Simulation summary

DFT (PBEsol) predicts that Cr₃Ti₂Sc (P4/mmm) (remark: not the ground state) has a total spin moment of 5.09 μB/formula unit. r2SCAN meta-GGA gives Zr₃B₂N₂ (R3m) a total spin moment of 0.00 μB/formula unit. DFT-LDA gives rocksalt chromium(III) nitride (remark: not the ground state; doubtful) a total spin moment of 1.25 μB/formula unit. vdW-DF-C09 predicts that Pb2MnHgO4 (P4/mmm) has a total spin moment of 0.00 μB/formula unit. MS2 predicts that BaMnO₃ (barium manganese trioxide) (P6₃mc) (remark: in its own antiferromagnetic order) has a total spin moment of 0.00 μB/formula unit. r2SCAN meta-GGA gives ZnFeCsAs₂ (P4/nmm) a total spin moment of 0.00 μB/formula unit. r2SCAN0 predicts that spinel sodium wolframate has a total spin moment of 0.00 μB/formula unit. r2SCAN meta-GGA predicts that FeCrNb₄B₄ (P4/m) (remark: another spin order may be lower) has a total spin moment of 1.95 μB/formula unit. HSE06 hybrid DFT gives V₈In₇MnO₃₂ (P1̄) (remark: the magnetic order is undecided) a total spin moment of 4.00 μB/formula unit. PBE+D3 gives Sb₂Br₃Cl₃ (R3) a total spin moment of 0.00 μB/formula unit. r2SCAN+rVV10 predicts that ZrCe₂Cs₃S₆ (C2/m) has a total spin moment of 0.00 μB/formula unit. r2SCAN meta-GGA gives Ag₂Rh₅Mn (I4/mmm) (remark: not the ground state) a total spin moment of 2.83 μB/formula unit.